Calculated properties

Within DFT-LDA, wurtzite magnesium selenide is found to have a unit-cell volume (4 atoms) of 101.3 Å³ and a volume per atom of 25.32 Å³. Within DFT (r2SCAN), NiLa2Ge2 in No. 12 is found to have a unit-cell volume of 459.0 Å³ and a number of atoms in the cell of 20. Cu3Pt3Ru4Ir2O24 in P2 was studied in DFT (r2SCAN), where its unit-cell volume equals 373.7 Å³ and its number of atoms in the cell equals 36. Within DFT (PBE), MoTi in No. 65 is found to have a unit-cell volume (4 atoms) of 63.85 Å³. cubic perovskite barium metastannate was studied in DFT (PBE), where its unit-cell volume equals 75.32 Å³ and its number of formula units Z equals 1. HfGeSi4N8 in No. 160 was studied in PET-MAD-S 1.6 (machine-learned potential), where its unit-cell volume (hexagonal axes, Z = 3) equals 394.4 Å³ and its volume per atom equals 9.391 Å³. SnPdTi6 in No. 200 was studied in hybrid DFT (HSE06), where its unit-cell volume equals 134.6 Å³ and its number of atoms in the cell equals 8. Within r2SCAN+rVV10, NpHgCl3 in No. 2 is found to have a unit-cell volume (10 atoms) of 298.1 Å³. Within hybrid DFT (HSE06), Be2BPN4 in No. 121 is found to have a unit-cell volume of 113.6 Å³, a number of formula units Z of 2 and a volume per atom of 7.100 Å³. AuVNb in No. 2 was studied in DFT (r2SCAN), where its unit-cell volume equals 98.22 Å³ and its number of atoms in the cell equals 6. Within DFT (PBEsol), SnCdPSb in No. 24 is found to have a unit-cell volume of 469.8 Å³ and a number of atoms in the cell of 16. PdSi2P3 in No. 44 was studied in DFT (r2SCAN), where its unit-cell volume (12 atoms) equals 220.0 Å³. Mn2GeSe4 in I-42m was studied in DFT (r2SCAN) (remark: doubtful: it relaxed to a cell whose proportions differ from the given one's by over 8%), where its unit-cell volume (Z = 2) equals 369.2 Å³. Within rev-vdW-DF2, TiOF (titanium(III) oxyfluoride) in No. 31 is found to have a unit-cell volume (Z = 2) of 69.30 Å³. Within DFT (r2SCAN), Si2ON2 (disilicon dinitride oxide) in No. 146 is found to have a unit-cell volume (hexagonal axes, Z = 9) of 741.6 Å³. Within r2SCAN+rVV10, ScK3Te3 in No. 12 is found to have a unit-cell volume (28 atoms) of 1146 Å³. Within SevenNet-0 (machine-learned potential), InSc2BN4 in No. 65 is found to have a unit-cell volume of 171.2 Å³ and a number of atoms in the cell of 16. GaMnF5 in No. 15 was studied in r2SCAN+U+rVV10, where its unit-cell volume (28 atoms) equals 352.5 Å³. Within SCAN, alpha-Ti in P63/mmc is found to have a unit-cell volume of 34.49 Å³, a number of atoms in the cell of 2 and a volume per atom of 17.25 Å³. dolomite-type SrSn(BO3)2 in R-3 was studied in DFT (r2SCAN), where its unit-cell volume (hexagonal axes, 30 atoms) equals 357.6 Å³. Within PET-OMAD-S+D3(BJ) (machine-learned potential), NaCl-type sodium iodide is found to have a unit-cell volume (8 atoms) of 244.2 Å³. Within DFT (r2SCAN), InCu4Ca in No. 216 is found to have a unit-cell volume of 370.6 Å³ and a number of formula units Z of 4. Within r2SCAN-L, Cs3KI4 in No. 65 is found to have a unit-cell volume of 868.5 Å³ and a number of formula units Z of 2. Within WC, HgZn2Se2Te in No. 8 is found to have a unit-cell volume (Z = 2) of 312.5 Å³. Hf6PaGdO16 in No. 1 was studied in DFT (r2SCAN), where its unit-cell volume equals 291.1 Å³, its number of formula units Z equals 1 and its volume per atom equals 12.13 Å³. Within hybrid DFT (HSE06), SnPtLa in No. 187 is found to have a unit-cell volume (3 atoms) of 74.58 Å³ and a volume per atom of 24.86 Å³. Cu9Ta16O48 in Fmmm was studied in DFT (r2SCAN), where its unit-cell volume (292 atoms) equals 3413 Å³. SnCo8 in No. 139 was studied in DFT (PBEsol), where its unit-cell volume (Z = 2) equals 203.5 Å³. PbSnGe3Si3 in No. 6 was studied in DFT (r2SCAN), where its unit-cell volume (8 atoms) equals 200.8 Å³. Within DFT (PBEsol), BaTeO3 (barium tellurite) in No. 11 is found to have a unit-cell volume of 181.7 Å³ and a number of atoms in the cell of 10. Within DFT (PBE), hexagonal close-packed lanthanum metal is found to have a unit-cell volume of 79.05 Å³ and a number of atoms in the cell of 2. Within OFR2, Zn3CdS2Se2 in No. 38 is found to have a unit-cell volume of 353.4 Å³ and a number of formula units Z of 2.